DFT results

CsZnInAs₂ in C2/m, #12 / r2SCAN+rVV10 / electron effective mass along b: 0.16 m_0 / effective electron mass at 3° to the a direction: 0.43 m_0 / electron effective mass in a direction tilted 3 degrees from the perpendicular to the ab plane: 3.5 m_0
Ba11Ta6S26 in P1 / r2SCAN+rVV10 / effective electron mass at 7° to the a direction: 0.45 m_0 / electron effective mass at 7° from the b axis: 0.54 m_0 / electron effective mass in a direction tilted 2 degrees from the perpendicular to the ab plane: 1.2 m_0
NpGe2F8 in C2/m / r2SCAN+rVV10 / electron effective mass in a direction tilted 27 degrees from the perpendicular to the ab plane: 18 m_0 / electron effective mass along b: 41 m_0 / electron effective mass along an axis tilted 9 degrees from [101̄]: 50 m_0
Ag₂MnCr₂S₆ in C2/m, #12 / r2SCAN / effective electron mass in the a direction: 1.3 m_0 / effective electron mass along c*: 2.6 m_0 / electron effective mass along b: 3.5 m_0
LaTiTa3O11 in C2 / r2SCAN / electron effective mass along an axis tilted 5 degrees from [101]: 3.0 m_0 / effective electron mass at 21° to the a direction: 13 m_0 / electron effective mass along b: 19 m_0
zavaritskite (bismuth oxyfluoride) in P4/nmm, #129 / r2SCAN / electron effective mass in the ab plane: 0.43 m_0 / effective mass of electrons along the crystallographic c axis: 1.0 m_0
Ba₅Sb₂AsO in Cmc2₁, #36 / r2SCAN+rVV10 / effective mass of electrons along the crystallographic c axis: 0.93 m_0 / effective electron mass in the a direction: 8.8 m_0 / electron effective mass along b: 12 m_0
RbCa₂Br₅ in Immm, #71 / r2SCAN+rVV10 / effective electron mass in the a direction: 0.57 m_0 / electron effective mass along b: 0.85 m_0 / effective mass of electrons along the crystallographic c axis: 1.1 m_0
Ca4SnTe5 in I4/mmm / r2SCAN+rVV10 / electron effective mass in the ab plane: 0.13 m_0
Bi₅CuS₈ in C2, #5 / r2SCAN / electron effective mass along b: 0.12 m_0 / effective electron mass in the a direction: 0.29 m_0 / effective electron mass along c*: 11 m_0
Sn₂(BF₄)F₃ in Pnma, #62 / r2SCAN+rVV10 / effective mass of electrons along the crystallographic c axis: 0.73 m_0 / effective electron mass in the a direction: 0.85 m_0 / electron effective mass along b: 0.97 m_0
PaP₂S₆ in P4₂/m, #84 / r2SCAN+rVV10 / electron effective mass in the ab plane: 3.1 m_0